Calculated properties

ScGe2 (Cmcm, no. 63) / DFT (r2SCAN) / D(E_F) 0.37 per eV per atom
CdPdF6 (R-3), Y on Cd's site, in the growth that favours it most / r2SCAN with HSE06 band edges (remark: further charges may be stable) / E_form at the VBM (q = +1) -1.82 eV / E_form at the VBM (q = 0) 0.51 eV
TlGa3Al2P6 (P3m1, no. 156) / DFT (PBEsol) / lowest zone-center optical phonon frequency (negative if imaginary) 34.44 cm⁻¹
Zr4TiSiSb2 (I4/mcm, no. 140), antimony-121 Mössbauer spectra / DFT (r2SCAN) / isomeric shift of Sb referred to InSb 2.34 mm/s / Mössbauer quadrupole coupling of antimony -4.17 mm/s / principal EFG component V_zz at the Sb site 9.52 ×10²¹ V/m² / asymmetry parameter η of the Sb EFG tensor 0.94